First-principles data

Cu3Au-type Pt₃Cr by MS-B86bl → unit cell volume (Z = 1) 57.79 Å³
Cu₅FeBaAs₂ in P4/mmm by r²SCAN+rVV10 → unit cell volume 152.7 Å³, number of atoms in the cell 9, volume per atom 16.97 Å³
GaRu₂As in P2₁ by DFT-r2SCAN → unit cell volume (Z = 4) 231.0 Å³
In₃Au₂AgY₂Ca in Amm2 by DFT-r2SCAN → unit cell volume (18 atoms) 414.9 Å³